DFT results

ZnMn4O8 (R-3m) by r²SCAN+U -> number of electrons in occupied 3d states per Zn atom 9.9, mean energy of the filled zinc 3d states measured from the valence band edge -6.00 eV, number of electrons in occupied 3d states per Mn atom 4.9, mean energy of the filled manganese 3d states measured from the valence band edge -5.05 eV, number of electrons in occupied 2p states per O atom 5.0, mean energy of the filled oxygen 2p states measured from the valence band edge -4.79 eV
Nd$_2$NiO$_4$ (I4/mmm, no. 139) by r²SCAN+U -> maximum atomic-sphere spin moment excluding 4f moments 1.58 μ_B